| Crystal | Symmetry | Theory | ω$_p$,intra [eV] |
|---|---|---|---|
| LiBa$_2$CuTe$_4$ | P-4m2 | r2SCAN, from the optical spectrum | 4.36 |
| LiMg$_2$Ge | Fm-3m | r2SCAN, from the optical spectrum | 6.65 |
| IrBr$_2$F$_2$ | Cmmm | r2SCAN, from the optical spectrum | 2.49 |
| NbPS | Immm | r2SCAN+rVV10, from the optical spectrum | 2.73 |